| Compound | Space group | Functional | Volume [Å^3/atom] |
|---|---|---|---|
| monoclinic LaBeB3O7 | Pc | GGA-PBEsol | 8.4 |